Simulation summary

We ran PET-OMat-S (machine-learned potential) on tetragonal TaNb2Mn3 (P4/mmm, tetragonal) and found that its G_VRH is 94.28 GPa, its E_Hill is 246.8 GPa, its C11 is 402.1 GPa, its C12 is 122.7 GPa, its C13 is 122.4 GPa and its C33 is 400.2 GPa.
We ran r2SCAN meta-GGA on orthorhombic K3Na4Si3(BF4)F18 (Imm2, orthorhombic) and found that its peak center of the strongest Raman line is 659 cm-1, its percent area of the most intense Raman band is 28, its scattering efficiency of the strongest Raman line is 5.3 ×10⁻⁹ per cm per sr, its combined scattering efficiency of all Raman-active modes is 19 ×10⁻⁹ per cm per sr and its mean optical dielectric constant is 1.82.
When zinc-blende GaAs (F-43m) (+4.5% shear strain between [001] and [110]) is calculated with DFT (PBEsol), the lowest optical-branch frequency at the BZ center (negative for an imaginary mode) is 255.7 cm-1.
When tetragonal BaSrCu2S2F2 (P4mm, tetragonal) (+1.2% shear deformation between [110] and [001]) is calculated with r2SCAN meta-GGA, the energy relative to the unstrained structure is 0.316 meV per atom and the shear component of the stress tensor is 0.472 GPa.
We ran r2SCAN meta-GGA on Sc2Co5Zn5 (Pmmm) and found that its 3d-projected local density of states at the Fermi level per eV per scandium atom is 0.70, its 3d-projected local density of states at the Fermi level per eV per cobalt atom is 0.54 and its 3d-projected local density of states at the Fermi level per eV per zinc atom is 0.014.
We ran r2SCAN meta-GGA on tetragonal ScPd2Ge3 (I4/mmm, tetragonal) and found that its real part of the dielectric function at 633 nm is -6.7 and its imaginary relative permittivity (2nk) at 633 nm is 26.
We ran r2SCAN meta-GGA on tetragonal WPd5Ag2 (I4/mmm, tetragonal) and found that its calculated energy band gap is 0.00 eV.
We ran PBEsol+DMFT at 600 K with a fixed double counting, paramagnetic on rhombohedral Re4Mn (R-3m, rhombohedral) (double counting: fixed, bands: pbesol, kelvin: 600) and found that its DMFT spectral gap in the paramagnetic state is 0.0 eV, its DMFT persistent local moment is 2.85 μB and its instantaneous local moment from dynamical mean-field theory is 3.21 μB.
We ran r2SCAN meta-GGA on triclinic potassium biselenite (KHSeO3) (P-1, triclinic) (evaluated at temperature T = 300 K) and found that its frequency at which the normalised accumulated lattice thermal conductivity for 100 nm crystallites reaches 50% is 50 cm-1.
When TiCrSn2O8 (Immm) is calculated with r2SCAN meta-GGA, the calculated energy band gap is 0.31 eV.
When hexagonal vanadium(IV) telluride (VTe2) (P-6m2, hexagonal) is calculated with r2SCAN+rVV10, the per-atom electron population of the occupied V(3d) states is 3.9, the occupied V 3d band centre relative to EF is -1.81 eV, the per-atom electron population of the occupied Te(5s) states is 1.9, the occupied Te 5s band centre relative to EF is -11.26 eV, the per-atom electron population of the occupied Te(5p) states is 4.3 and the occupied Te 5p band centre relative to EF is -2.90 eV.
We ran r2SCAN meta-GGA on orthorhombic La2Zn3Ge6 (Cmcm, orthorhombic) and found that its N(EF) is 0.23 per eV per atom.
When cubic CaMgYZn (F-43m, cubic) is calculated with HSE06 hybrid DFT (remark: doubtful: it includes the strain energy of another functional's geometry), the formation energy from the elements is -0.15 eV per atom.
When a Sn-for-In substitution in orthorhombic BaIn2Se4 (Fddd, orthorhombic) (32h site at (0.12, 0.26, 0.75), under the most favorable growth conditions for the defect) is calculated with r2SCAN+rVV10 with HSE06 band edges, the formation energy (EF = Eg/2) is 0.16 eV.
We ran r2SCAN meta-GGA on cubic Cr3IrN (Pm-3m, cubic) and found that its lattice vibrational free energy at 50 K is 51 meV per atom, its lattice vibrational free energy at 100 K is 48 meV per atom, its lattice vibrational free energy at 200 K is 35 meV per atom, its lattice vibrational free energy at 298 K is 12 meV per atom, its lattice vibrational free energy at 600 K is -96 meV per atom and its lattice vibrational free energy at 1000 K is -297 meV per atom.
We ran r2SCAN+rVV10 on orthorhombic Cs2Sn2ICl5 (Amm2, orthorhombic) and found that its per-atom electron population of the occupied Cs(5p) states is 6.0, its Cs 5p-band center vs. VBM (occupied states) is -8.93 eV, its per-atom electron population of the occupied Sn(5s) states is 1.9, its Sn 5s-band center vs. VBM (occupied states) is -5.93 eV, its per-atom electron population of the occupied Sn(5p) states is 1.5 and its per-atom electron population of the occupied I(5p) states is 5.4.
We ran evGW@r2SCAN on Ba2InO3F (P4/nmm) (-2% biaxial strain in the (001) plane) and found that its calculated minimum direct band gap is 5.353 eV.
We ran DFT (PBEsol) on orthorhombic MnFe2Ge3 (Cmmm, orthorhombic) and found that its calculated energy band gap is 0.00 eV.
When rhombohedral Nb2O3F3 (R-3m, rhombohedral) is calculated with r2SCAN meta-GGA, the plasma energy is 3.43 eV, the √⟨v_F²⟩ is 4.69 ×10⁵ m/s, the figure of merit ρ0λ is 19.8 ×10⁻¹⁶ Ω m², the min. plasma freq. is 2.82 eV, the largest principal value of ωp is 3.70 eV and the ρ × λ (best axis) is 17.7 ×10⁻¹⁶ Ω m².
When tetragonal Y4RhZn3 (P4/mmm, tetragonal) is calculated with r2SCAN meta-GGA, the N(EF) is 0.70 per eV per atom.
When tetragonal TaNb2Sb3 (I41md, tetragonal) is calculated with DFT (PBEsol), the lowest optical-branch frequency at the BZ center (negative for an imaginary mode) is 42.80 cm-1.
When tetragonal MgPd9Zn2 (P4/mmm, tetragonal) is calculated with r2SCAN meta-GGA, the imaginary part of the interband dielectric function at 0.5 eV is 108, the imaginary part of the interband dielectric function at 0.75 eV is 52, the imaginary part of the interband dielectric function at 1 eV is 23, the imaginary part of the interband dielectric function at 1.25 eV is 17, the imaginary part of the interband dielectric function at 1.5 eV is 17 and the imaginary part of the interband dielectric function at 2 eV is 17.
We ran r2SCAN+rVV10 on tetragonal Al2SbAs (P-4m2, tetragonal) and found that its ρ is 4.03 g cm⁻³, its formation energy with respect to competing phases is 37 meV per atom and its crystal binding energy relative to isolated atoms is 3.72 eV per atom.
When an As self-interstitial in trigonal AgAsTeO6 (P-31c, trigonal) (chemical potentials set by the host's decomposition products) is calculated with r2SCAN with HSE06 band edges (remark: further charges may be stable), the ΔEf(q = +3) with the Fermi energy at the VBM is 1.69 eV and the ΔEf(q = +1) with the Fermi energy at the VBM is 3.03 eV.
We ran r2SCAN and r2SCAN+rVV10 on monoclinic NaErCl4 (P2/c, monoclinic) and found that its static εr is 6.3.
We ran r2SCAN+rVV10 on orthorhombic C3H3F3NNaO3S (Pnma, orthorhombic) (remark: without LO-TO splitting) and found that its top zone-centre optical mode is 3152 cm-1.
When orthorhombic NbMoB2 (Amm2, orthorhombic) is calculated with HSE06 hybrid DFT, the density of states within about 0.2 eV of the Fermi energy is 0.308 states/eV per atom and the average vF is 6.981 10⁵ m/s.
When cubic Nb2MoRh (Fm-3m, cubic) is calculated with DFT (PBEsol), the lowest optical-branch frequency at the BZ center (negative for an imaginary mode) is 159.9 cm-1.
We ran DFT (PBEsol) on the (110) surface of Pt5NiCu4 (P4/mmm) (3.8 Å film) and found that its vacuum work function is 5.45 eV.
We ran r2SCAN+rVV10 on Ag3HfCl8 (C222) and found that its calculated energy band gap is 0.00 eV.
When monoclinic PtSnSb (P21/c, monoclinic) is calculated with r2SCAN meta-GGA, the density of states at the Fermi level with spin-orbit coupling is 0.32 per eV per atom.
We ran r2SCAN meta-GGA on orthorhombic Ta5Zn (Cmmm, orthorhombic) and found that its density of states at the Fermi level with spin-orbit coupling is 1.00 per eV per atom and its cohesive energy including spin-orbit coupling is 6.47 eV per atom.